First-principles data

PET-OMat-S (machine-learned potential) gives hafnium palladium bismuth antimonide (Hf3Pd3BiSb2) (P-62m, No. 189) a cell volume V of 183.3 Å³ and a number of formula units Z of 1. r2SCAN+rVV10 gives RbPbAt3 (R3c) a cell volume V (hexagonal axes, Z = 6) of 1500 Å³ and a volume per atom of 50.00 Å³. DFT-PBE gives tantalum vanadium tungsten carbide (TaVWC2) (R3m, No. 160) a cell volume V (hexagonal axes, Z = 3) of 173.5 Å³. DFT-PBEsol predicts that vanadium tantalum carbide (V4TaC5) (I4/mmm, No. 139) has a cell volume V of 185.5 Å³ and a number of formula units Z of 2. DFT (LDA) gives tantalum selenide (TaSe2) (P6_3/mmc, No. 194) a cell volume V of 122.1 Å³ and a number of atoms in the cell of 6. GFN1-xTB (tight binding) gives beryllium cadmium telluride (Be4CdTe5) (P3m1, No. 156) a cell volume V of 473.1 Å³ and a number of formula units Z of 2. DFT-PBE predicts that PbHg5SeTe5 (P3m1) has a cell volume V (12 atoms) of 451.2 Å³. r2SCAN+rVV10 predicts that tin tungsten molybdenum selenide (SnWMoSe6) (Cm, No. 8) has a cell volume V (18 atoms) of 406.7 Å³ and a volume per atom of 22.59 Å³. SevenNet-l3i5 (machine-learned potential) gives Br1 In1 O4 Sb2 (P4/mmm, No. 123) a cell volume V of 131.6 Å³ and a number of formula units Z of 1. DFT-PBE gives tetragonal BaTiO3 (P4mm) a cell volume V of 66.75 Å³ and a number of formula units Z of 1. PET-OMat-S+D3(BJ) (machine-learned potential) predicts that Cs5Sr2Bi3 (I4/mmm) has a cell volume V of 1005 Å³ and a number of atoms in the cell of 20. DFT-r2SCAN gives gadolinium palladium germanide (GdPd2Ge2) (Fmmm, No. 69) a cell volume V (20 atoms) of 368.0 Å³ and a volume per atom of 18.40 Å³. DFT-r2SCAN gives zirconium carbide (Zr8C5) (R-3m, No. 166) a cell volume V (hexagonal axes) of 627.5 Å³, a number of formula units Z of 3 and a volume per atom of 16.09 Å³. DFT-r2SCAN gives intermetallic La2Hg2Cd12Zn3 (C2/m, No. 12) a cell volume V of 820.0 Å³ and a number of formula units Z of 2. PET-MAD-S 1.6 (machine-learned potential) predicts that ordered Cd0.5Zn0.5Sc (P4/mmm, No. 123) has a cell volume V of 80.93 Å³, a number of atoms in the cell of 4 and a volume per atom of 20.23 Å³. DFT-PBEsol predicts that potassium calcium bismuth oxide (KCaBi2O6) (Pmc2_1, No. 26) has a cell volume V of 289.4 Å³ and a number of atoms in the cell of 20. r2SCANh predicts that Hg3 Mg4 P16 Si8 Sn1 (I-4, No. 82) has a cell volume V (Z = 2) of 1352 Å³. DFT-r2SCAN predicts that LiHCl2 (P-421m) has a cell volume V (Z = 2) of 153.3 Å³. DFT (LDA) predicts that Ni6Li6Zn2SnGe (Fmm2) has a cell volume V of 739.9 Å³ and a number of formula units Z of 4. SevenNet-l3i5 (machine-learned potential) predicts that Co4 Ge1 Si3 V4 (P-43m, No. 215) has a cell volume V of 163.4 Å³, a number of formula units Z of 1 and a volume per atom of 13.62 Å³. r2SCAN+rVV10 predicts that potassium sodium niobium sulfide (KNa2NbS4) (P-42_1c, No. 114) has a cell volume V of 384.8 Å³ and a number of atoms in the cell of 16. r2SCAN+rVV10 predicts that barium nickel phosphide (BaNi2P4) (I4/mmm, No. 139) has a cell volume V of 243.2 Å³ and a number of formula units Z of 2. DFT-r2SCAN gives Ga1 Ge1 Ir1 Mg1 Rh2 (Pnma, No. 62) a cell volume V (Z = 4) of 333.6 Å³. DFT-r2SCAN predicts that lead molybdenum oxide (PbMoO4) (P2_13, No. 198) has a cell volume V (Z = 4) of 397.2 Å³. r2SCAN+D3(BJ) gives Sb1 Se4 Te1 (C2/c, No. 15) a cell volume V of 1289 Å³ and a number of formula units Z of 8. DFT-PBE predicts that O2 S1 Sm1 Ti1 (P4/mmm, No. 123) has a cell volume V (Z = 1) of 76.09 Å³ and a volume per atom of 15.22 Å³. DFT-HSE06 predicts that magnesium cadmium zinc selenide (MgCd2ZnSe4) (R3m, No. 160) has a cell volume V (hexagonal axes) of 644.4 Å³, a number of formula units Z of 3 and a volume per atom of 26.85 Å³. revPBE predicts that bismuth arsenide (BiAs) (R3m, No. 160) has a cell volume V (hexagonal axes, Z = 3) of 178.5 Å³ and a volume per atom of 29.75 Å³. DFT-PBEsol predicts that ScNb3O (P4/mmm) has a cell volume V of 77.50 Å³, a number of atoms in the cell of 5 and a volume per atom of 15.50 Å³. DFT-r2SCAN predicts that K3HoV2O8 (P-3m1) has a cell volume V (14 atoms) of 226.4 Å³. r2SCAN+rVV10 predicts that Br1 Cl1 Te2 (C2/m, No. 12) has a cell volume V of 505.1 Å³ and a number of formula units Z of 4. DFT-PBEsol gives lead silicide (PbSi2) (I4/mmm, No. 139) a cell volume V (Z = 2) of 122.9 Å³.